Simulation summary

We ran EAM (force field) on Ni (Pm-3n) and found that its frequency of the lowest Γ-point optical mode (negative values denote imaginary frequencies) is 100.3 cm^-1. When CdIn4P4Se (R3m, #160) (shear strain of +3.6% between the [1-100] and [11-20] directions) is calculated with DFT-PBEsol, the frequency of the lowest Γ-point optical mode (negative values denote imaginary frequencies) is 31.24 cm^-1. When LaRhZnGe2 (I-4m2) is calculated with SevenNet-l3i5 (machine-learned potential), the frequency of the lowest Γ-point optical mode (negative values denote imaginary frequencies) is -33.77 cm^-1. We ran hybrid DFT (HSE06) on hcp platinum and found that its frequency of the lowest Γ-point optical mode (negative values denote imaginary frequencies) is -36.88 cm^-1. When AuInSSe (I212121) is calculated with DFT (r2SCAN) (remark: doubtful: this method may have relaxed the cell to another structure than the given one), the frequency of the lowest Γ-point optical mode (negative values denote imaginary frequencies) is 30.78 cm^-1 and the average high-frequency dielectric constant is 8.053. We ran DFT-PBEsol on Cs2HgS2 (I4/mmm, #139) and found that its frequency of the lowest Γ-point optical mode (negative values denote imaginary frequencies) is 19.86 cm^-1, its average lattice thermal conductivity at 300 K is 1.138 W/mK, its κ_L perpendicular to c at 300 K is 1.130 W/mK, its c-axis κ_lat at 300 K is 1.156 W/mK and its directionally averaged lattice thermal conductivity at 300 K without isotope scattering is 1.140 W/mK. We ran HSE12+SOC on LiAl2 (Fm-3m, #225) and found that its frequency of the lowest Γ-point optical mode (negative values denote imaginary frequencies) is 201.9 cm^-1. We ran vdW-DF3-opt2 on ordered Cs0.5Rb0.5HBr2 (I422, #97) and found that its frequency of the lowest Γ-point optical mode (negative values denote imaginary frequencies) is 23.27 cm^-1. When AlAs (P4/nmm) is calculated with r²SCAN+rVV10, the frequency of the lowest Γ-point optical mode (negative values denote imaginary frequencies) is 126.0 cm^-1. When YZnGa2Al4 (P4/mmm, #123) is calculated with DFT-PBEsol, the frequency of the lowest Γ-point optical mode (negative values denote imaginary frequencies) is 72.21 cm^-1. We ran SevenNet-0+D3(BJ) (machine-learned potential) on Au2Bi2O2SSe (P4mm, #99) and found that its frequency of the lowest Γ-point optical mode (negative values denote imaginary frequencies) is -98.26 cm^-1. We ran PBE0-1/3 on LiThNSe (R-3m, #166) (shear strain of +2.25% between the [11-20] and [1-100] directions) and found that its frequency of the lowest Γ-point optical mode (negative values denote imaginary frequencies) is 85.26 cm^-1. We ran DFT-PBEsol on Cu2CdSiSe4 (I-42m, #121) and found that its frequency of the lowest Γ-point optical mode (negative values denote imaginary frequencies) is 43.40 cm^-1, its average lattice thermal conductivity at 300 K is 3.713 W/mK, its κ_L perpendicular to c at 300 K is 3.958 W/mK, its c-axis κ_lat at 300 K is 3.225 W/mK and its directionally averaged lattice thermal conductivity at 300 K without isotope scattering is 3.752 W/mK. When Hf2Al (P63/mmc) is calculated with rev-vdW-DF2, the frequency of the lowest Γ-point optical mode (negative values denote imaginary frequencies) is 76.15 cm^-1. We ran hybrid DFT (HSE06) on CoFeB2 (Amm2) (remark: doubtful) and found that its frequency of the lowest Γ-point optical mode (negative values denote imaginary frequencies) is 208.0 cm^-1. We ran DFT-PBEsol on ordered SnTe0.75Se0.25 (C2, #5) and found that its frequency of the lowest Γ-point optical mode (negative values denote imaginary frequencies) is -43.42 cm^-1.